First-principles data

According to HSE06 + spin-orbit coupling, a Ga0.8125Al0.1875As/Ge heterostructure (substrate: GaAs(110)) (remark: this method failed a lab check: barrier for electrons) has a CBO (second layer − the first layer) of -0.101 eV.
According to a dielectric-dependent hybrid + spin-orbit coupling, a β-In0.25Al0.75GaO3/β-Ga1.5Al0.5O3 heterostructure (substrate: β-Ga2O3(−201)) has a CBO (second layer − the first layer) of -0.193 eV, a calculated band gap of the first layer of 5.53 eV and a calculated band gap of the second layer of 5.41 eV.
According to HSE06 + spin-orbit coupling, a GaAs/Ga0.9375Al0.0625As heterostructure (substrate: GaAs(001)) has a CBO (second layer − the first layer) of 0.0318 eV, a VBO (first layer − the second layer) of 0.0374 eV, a calculated band gap of the first layer of 1.30 eV and a calculated band gap of the second layer of 1.37 eV.
At the a dielectric-dependent hybrid + spin-orbit coupling level, a SrHfO3/LaLuO3 heterostructure (substrate: LaLuO3(001)) (remark: this method failed a lab check: barrier for electrons) shows a CBO (second layer − the first layer) of 1.038 eV.
According to HSE06 + spin-orbit coupling, an AlP0.3125As0.6875/Ga0.6875In0.3125P heterostructure (substrate: Al0.1875Ga0.8125As(001)) has a CBO (second layer − the first layer) of 0.272 eV, a VBO (first layer − the second layer) of -0.244 eV, a calculated band gap of the first layer of 1.925 eV and a calculated band gap of the second layer of 1.953 eV.
At the HSE06 + spin-orbit coupling level, an Al0.375In0.625As/In0.3125Al0.1875Ga0.5As0.5Sb0.5 heterostructure (substrate: In0.375Al0.625As(001)) shows a CBO (second layer − the first layer) of 0.213 eV, a VBO (first layer − the second layer) of -0.598 eV, a calculated band gap of the first layer of 1.17 eV and a calculated band gap of the second layer of 0.783 eV.
According to HSE06 + spin-orbit coupling, an Al0.9375In0.0625N/Ga0.1875Al0.8125N heterostructure (substrate: GaN(0001)) has a CBO (second layer − the first layer) of 0.003 eV, a calculated band gap of the first layer of 4.718 eV and a calculated band gap of the second layer of 4.669 eV.
At the HSE06 + spin-orbit coupling level, an In0.25Al0.1875Ga0.5625As/In0.0625Al0.125Ga0.8125As0.75Sb0.25 heterostructure (substrate: GaAs(001)) shows a CBO (second layer − the first layer) of 0.126 eV, a VBO (first layer − the second layer) of -0.354 eV, a calculated band gap of the first layer of 1.26 eV and a calculated band gap of the second layer of 1.04 eV.
At the HSE06 + spin-orbit coupling level, a Ga0.9375Al0.0625N/AlN heterostructure (substrate: AlN(0001)) shows a CBO (second layer − the first layer) of 1.35 eV, a calculated band gap of the first layer of 3.45 eV and a calculated band gap of the second layer of 5.64 eV.
According to a dielectric-dependent hybrid + spin-orbit coupling, a Ca0.5Sr0.5TiO3/La0.5Bi0.5Al0.5Sc0.5O3 heterostructure (substrate: La0.5Bi0.5Al0.5Sc0.5O3(001)) (remark: this method failed a lab check: barrier for electrons) has a CBO (second layer − the first layer) of 0.622 eV.
According to HSE06 + spin-orbit coupling, an InP/In0.375Al0.3125Ga0.3125As heterostructure (substrate: InP(110)) has a CBO (second layer − the first layer) of 0.016 eV, a VBO (first layer − the second layer) of -0.322 eV, a calculated band gap of the first layer of 1.384 eV and a calculated band gap of the second layer of 1.079 eV.
According to a dielectric-dependent hybrid + spin-orbit coupling, a β-Ga1.5Al0.5O3/β-Ga0.5Al1.5O3 heterostructure (substrate: β-Al1.25Ga0.75O3(010)) has a CBO (second layer − the first layer) of 1.066 eV, a calculated band gap of the first layer of 5.708 eV and a calculated band gap of the second layer of 7.003 eV.
At the HSE06 + spin-orbit coupling level, an AlSb0.5625As0.4375/GaSb0.75P0.25 heterostructure (substrate: InP(001)) shows a CBO (second layer − the first layer) of -0.077 eV, a VBO (first layer − the second layer) of -0.544 eV, a calculated band gap of the first layer of 1.480 eV and a calculated band gap of the second layer of 0.858 eV.
At the HSE06 + spin-orbit coupling level, In0.375Al0.625As/In0.8125Al0.1875As on InP(001) shows a CBO (second layer − the first layer) of -0.598 eV, a VBO (first layer − the second layer) of -0.262 eV, a calculated band gap of the first layer of 1.611 eV and a calculated band gap of the second layer of 0.751 eV.
At the HSE06 + spin-orbit coupling level, an In0.3125Ga0.6875As0.75Sb0.25/In0.1875Al0.8125As0.6875Sb0.3125 heterostructure (substrate: InP(001)) shows a CBO (second layer − the first layer) of 0.798 eV, a VBO (first layer − the second layer) of 0.330 eV, a calculated band gap of the first layer of 0.495 eV and a calculated band gap of the second layer of 1.62 eV.
At the HSE06 + spin-orbit coupling level, Ge0.875Sn0.125/Si0.90625Sn0.09375 on Si0.25Ge0.75(001) shows a CBO (second layer − the first layer) of -0.433 eV and a VBO (first layer − the second layer) of 0.800 eV.
According to HSE06 + spin-orbit coupling, In0.4375Ga0.5625As/In0.6875Al0.3125P on In0.375Ga0.625As(001) has a CBO (second layer − the first layer) of 0.694 eV, a VBO (first layer − the second layer) of 0.570 eV, a calculated band gap of the first layer of 0.723 eV and a calculated band gap of the second layer of 1.99 eV.
At the a dielectric-dependent hybrid + spin-orbit coupling level, a β-Al0.75In0.5Ga0.75O3/β-Ga1.25Al0.75O3 heterostructure (substrate: β-Ga2O3(010)) shows a CBO (second layer − the first layer) of 0.791 eV, a calculated band gap of the first layer of 4.960 eV and a calculated band gap of the second layer of 5.781 eV.
At the HSE06 + spin-orbit coupling level, an AlP0.0625As0.9375/Ga0.75Al0.25As heterostructure (substrate: GaAs(001)) shows a CBO (second layer − the first layer) of 0.107 eV, a VBO (first layer − the second layer) of -0.471 eV, a calculated band gap of the first layer of 1.987 eV and a calculated band gap of the second layer of 1.623 eV.
At the HSE06 + spin-orbit coupling level, a Cd0.6875Zn0.3125Se/Zn0.25Cd0.75S0.875Se0.125 heterostructure (substrate: InP(001)) shows a CBO (second layer − the first layer) of 0.0645 eV, a VBO (first layer − the second layer) of 0.443 eV, a calculated band gap of the first layer of 1.56 eV and a calculated band gap of the second layer of 2.06 eV.
At the HSE06 + spin-orbit coupling level, an AlP0.8125As0.1875/GaP heterostructure (substrate: GaP(001)) shows a CBO (second layer − the first layer) of 0.617 eV, a VBO (first layer − the second layer) of -0.428 eV, a calculated band gap of the first layer of 2.029 eV and a calculated band gap of the second layer of 2.218 eV.
According to HSE06 + spin-orbit coupling, an In0.3125Ga0.6875As0.125Sb0.875/In0.0625Al0.9375As0.375Sb0.625 heterostructure (substrate: GaSb(001)) has a CBO (second layer − the first layer) of 0.499 eV, a VBO (first layer − the second layer) of 0.539 eV, a calculated band gap of the first layer of 0.333 eV and a calculated band gap of the second layer of 1.37 eV.
At the HSE06 + spin-orbit coupling level, a Ge/AlAs heterostructure (substrate: Ge(110)) (remark: this method failed a lab check: barrier for electrons) shows a CBO (second layer − the first layer) of -0.00618 eV. Experimentally, the interface of Ge with AlAs has a conduction band offset of 0.55 eV (AlAs's edge is the higher, 300 K).
At the HSE06 + spin-orbit coupling level, a Ga0.875Al0.125N/In0.1875Al0.25Ga0.5625N heterostructure (substrate: Ga0.875Al0.125N(10−10)) shows a CBO (second layer − the first layer) of -0.351 eV, a calculated band gap of the first layer of 3.496 eV and a calculated band gap of the second layer of 3.095 eV.